Calculated properties

Task: estimate the r2SCAN result for CaScRuO6 (calcium scandium ruthenium oxide) (space group #163) (remark: metallic, and in good metals electrons carry most of the heat).
Answer: ratio of bulk to shear moduli (K/G) 2.17, longitudinal wave velocity 6.38 km s⁻¹, S-wave velocity VS 3.41 km s⁻¹, Debye sound velocity vD 3.81 km s⁻¹, Debye temperature θD 483 K and κ_min 1.3 W/m-K

Task: estimate the r2SCAN result for ZnSc2S4 (zinc scandium sulfide) (space group #62).
Answer: ratio of bulk to shear moduli (K/G) 2.02, longitudinal wave velocity 6.32 km s⁻¹, S-wave velocity VS 3.45 km s⁻¹, Debye sound velocity vD 3.85 km s⁻¹, Debye temperature θD 417 K and κ_min 0.97 W/m-K